Simulation summary

According to hybrid DFT (HSE06), SrZn2GaSi [I4mm] has a cell volume of 198.9 Å³ and a number of formula units Z of 2. According to PBE+D3(BJ), Al₂PCl₂Br [No. 10] has a volume of the unit cell (12 atoms) of 316.1 Å³ and a volume per atom of 26.34 Å³. At the SevenNet-l3i5 (machine-learned potential) level, BaMgAg [No. 129] shows a cell volume (6 atoms) of 191.5 Å³ and a volume per atom of 31.92 Å³. At the DFT (PBEsol) level, Ga₃NP₂ [No. 25] shows a unit cell volume of 201.9 Å³, a number of atoms in the cell of 12 and a volume per atom of 16.82 Å³.